C14H13N3O3S (P2_1, #4); r2SCAN+rVV10; average Bader volume of C 10.5 Å³; average Bader volume of H 5.3 Å³; average Bader volume of O 17.4 Å³; average Bader volume of N 15.8 Å³; average Bader volume of S 5.5 Å³
V3CrPd12 (P4/mmm, #123); r2SCAN; average Bader volume of V 10.1 Å³; average Bader volume of Cr 10.9 Å³; average Bader volume of Pd 16.1 Å³
Ca2GeB2O7 (P-42_1m, #113); r2SCAN; average Bader volume of Ca 11.3 Å³; average Bader volume of Ge 7.2 Å³; average Bader volume of B 1.2 Å³; average Bader volume of O 13.4 Å³
MgPd2Zn2 (C2/m, #12); r2SCAN; average Bader volume of Mg 5.3 Å³; average Bader volume of Pd 20.2 Å³; average Bader volume of Zn 14.0 Å³
Co3OF5 (Cm, #8); r2SCAN+U; average Bader volume of Co 8.8 Å³; average Bader volume of O 13.0 Å³; average Bader volume of F 12.4 Å³
Rh5CuAl6 (Immm, #71); r2SCAN; average Bader volume of Rh 22.2 Å³; average Bader volume of Cu 15.3 Å³; average Bader volume of Al 5.3 Å³
Lu2(CN2)3 (R32, #155); r2SCAN; average Bader volume of Lu 13.4 Å³; average Bader volume of C 6.6 Å³; average Bader volume of N 18.4 Å³
In4Se3S (Pmn21); r2SCAN+rVV10; average Bader volume of In 27.7 Å³; average Bader volume of Se 36.8 Å³; average Bader volume of S 30.4 Å³
NaBaScSi2O7 (P2_1/m, #11); r2SCAN; average Bader volume of Na 9.5 Å³; average Bader volume of Ba 22.8 Å³; average Bader volume of Sc 8.3 Å³; average Bader volume of Si 2.8 Å³; average Bader volume of O 16.1 Å³
NbRhS4 (Pmn2_1, #31); r2SCAN+rVV10; average Bader volume of Rh 13.5 Å³; average Bader volume of Nb 11.6 Å³; average Bader volume of S 22.5 Å³
BaPdSnSi2 (I4mm, #107); r2SCAN; average Bader volume of Ba 25.1 Å³; average Bader volume of Pd 22.2 Å³; average Bader volume of Sn 25.6 Å³; average Bader volume of Si 19.9 Å³
PdAuZn6 (C2/m); r2SCAN; average Bader volume of Pd 17.8 Å³; average Bader volume of Au 20.5 Å³; average Bader volume of Zn 13.1 Å³
TlAuI6 (P-1); r2SCAN+rVV10; average Bader volume of Tl 33.2 Å³; average Bader volume of Au 23.6 Å³; average Bader volume of I 42.9 Å³
Ca5AgAl2 (I4/mcm, #140); r2SCAN; average Bader volume of Ca 18.2 Å³; average Bader volume of Ag 57.3 Å³; average Bader volume of Al 48.7 Å³
Ba3Sn2S7 (P2_1/c, #14); r2SCAN+rVV10; average Bader volume of Ba 27.3 Å³; average Bader volume of Sn 17.5 Å³; average Bader volume of S 32.6 Å³
TbHoZn2As2O2 (P4mm, #99); r2SCAN; average Bader volume of Tb 15.2 Å³; average Bader volume of Ho 14.6 Å³; average Bader volume of Zn 13.6 Å³; average Bader volume of As 27.5 Å³; average Bader volume of O 12.4 Å³